Simulation summary

tetragonal BaSrBi [I4/mmm, No. 139] | DFT (r2SCAN) | net magnetic moment: 0.00 μB per formula unit
cubic ErPdAs [F$\bar{4}$3m, No. 216] | WC (remark: other calculations of this phase find no net moment) | total moment μ$_{tot}$: 2.73 μB per formula unit
tetragonal MnTe [I$\bar{4}$m2, No. 119] | optB86b-vdW | magnetic moment per formula unit: 0.00 μB
Pb4Fe3O8Cl [P4/mbm] | r2SCAN+U | total magnetic moment: 0.00 μB/formula unit
cubic SrSnCrNbO$_6$ [F$\bar{4}$3m, No. 216] | DFT-PBE (remark: not the ground state) | net moment: 3.0 μB/formula unit
hexagonal Ta$_5$Si$_3$N [P6$_3$/mcm, No. 193] | DFT-PBEsol | total spin moment: 0.00 μB per formula unit
monoclinic H$_4$FeMnO$_4$ [P2/m, No. 10] | rVV10 (remark: not the ground state) | net moment per formula unit: 9.0 μB
orthorhombic Sc$_2$TiNi$_3$ [Immm, No. 71] | DFT (r2SCAN) | M$_{tot}$ per f.u.: 0.00 μB
monoclinic TlRuO$_4$ [P2$_1$/c, No. 14] | r2SCAN+U | net magnetic moment: 0.00 μB/formula unit
monoclinic Y$_3$CI$_4$ [P2$_1$/m, No. 11] | r2SCAN+rVV10 | total magnetic moment per formula unit: 0.00 μB
monoclinic K$_3$TiS$_3$ [C2/m, No. 12] | r2SCAN+rVV10 | total spin moment: 0.00 μB/formula unit
Zr6Cu5Ga [Immm] | DFT (r2SCAN) | total spin moment: 3.64 μB per formula unit
rhombohedral Be$_2$CrO$_4$H [R$\bar{3}$m, No. 166] | r2SCAN+rVV10 | total spin moment per formula unit: 0.00 μB
monoclinic NaNbN$_2$ [P2/c, No. 13] | hybrid DFT (HSE06) | net moment: 0.00 μB/formula unit
trigonal Ca$_6$RhPt [P$\bar{3}$1c, No. 163] | DFT (r2SCAN) | magnetic moment per formula unit: 0.00 μB
KMgInSb2 [I-4m2] | HSEsol | total magnetic moment: 0.00 μB per formula unit
Rb2Mn7Se8 [C2] | r2SCAN+rVV10 | net magnetic moment: 5.00 μB/formula unit
cubic WC [Pm$\bar{3}$m, No. 221] | DFT (r2SCAN) | net magnetic moment: 0.00 μB per formula unit
B2 ScRu | DFT (r2SCAN) | magnetic moment: 0.00 μB per formula unit
orthorhombic TlSrLuO$_4$ [Pnma, No. 62] | r2SCAN+rVV10 | net moment per formula unit: 0.00 μB
Cs2CoC2O6 [Fdd2] | PBE+U | magnetic moment per formula unit: 0.00 μB
Bi3CrO7 [C2221] | r2SCAN+U | total magnetic moment: 0.00 μB per formula unit
MnFeAgAl3 [I4/mmm] | PBEsol+SOC (remark: another spin order may be lower) | magnetic moment: 2.3 μB/formula unit
tetragonal Cs$_2$MgGeSe$_4$ [P4$_2$/nnm, No. 134] | HSE06+D3 | total magnetic moment per formula unit: 0.00 μB
orthorhombic Hf$_6$IrN$_4$ [Cmcm, No. 63] | DFT (r2SCAN) | net moment per formula unit: 0.00 μB
trigonal GeSbCl [P3m1, No. 156] | r2SCAN+rVV10 | net moment per formula unit: 0.00 μB
TaN [Pm-3m] | DFT (r2SCAN) | M$_{tot}$ per f.u.: 0.00 μB
hexagonal MoVS$_4$ [P$\bar{6}$m2, No. 187] | PBE+D3(BJ) | total spin moment: 0.76 μB/formula unit
Pd2PtNi3 [R-3m] | DFT-PBEsol (remark: another spin order may be lower) | magnetic moment per formula unit: 3.17 μB
orthorhombic ZrTi$_2$Ge [Cmcm, No. 63] | DFT-PBEsol | magnetic moment: 0.00 μB/formula unit
Na2HfSi2O7 [P-1] | DFT (r2SCAN) | net magnetic moment: 0.00 μB/formula unit
hexagonal Re$_2$Os$_2$Pt [P6$_3$/mmc, No. 194] | DFT (r2SCAN) | total magnetic moment: 0.00 μB per formula unit